Calculated properties

- Sr2HfTiO6 in Pmm2: MACE-MPA-0 (machine-learned potential) unit cell volume 134.0 Å³, number of formula units Z 1, volume per atom 13.40 Å³
- Rh3ZnGa2 in P4/mmm: BEEF-vdW unit cell volume (Z = 1) 84.21 Å³, volume per atom 14.03 Å³
- La5PtZn4 in P4/mmm: r2SCAN meta-GGA unit cell volume (Z = 1) 260.7 Å³
- LiLaGa6 in P4/mmm: PET-OMat-S (machine-learned potential) unit cell volume 157.8 Å³, number of atoms in the cell 8
- Hf2Co3Al in R-3m: HSE06 hybrid DFT unit cell volume (hexagonal axes) 250.5 Å³, number of atoms in the cell 18, volume per atom 13.92 Å³
- W4Nb3ReSn4 in Amm2: r²SCAN+rVV10 unit cell volume 461.1 Å³, number of formula units Z 2
- Ga4NSb3 in P-43m: GGA-PBEsol unit cell volume 186.1 Å³, number of formula units Z 1, volume per atom 23.26 Å³
- Mn2Cu2N in P4/mmm: r2SCAN meta-GGA unit cell volume (Z = 1) 59.70 Å³
- MoRh3Al2 in P4/mmm: HSE06 hybrid DFT unit cell volume (Z = 1) 80.65 Å³, volume per atom 13.44 Å³
- Mg2Si in Fm-3m: DFT-LDA unit cell volume 244.8 Å³, number of formula units Z 4, volume per atom 20.40 Å³
- SrCaPd2O6 in Amm2: mBEEF unit cell volume 238.4 Å³, number of atoms in the cell 20, volume per atom 11.92 Å³
- Sc3Hf2ZrFeTe2 in Amm2: MACE-MPA-0 (machine-learned potential) unit cell volume 385.8 Å³, number of atoms in the cell 18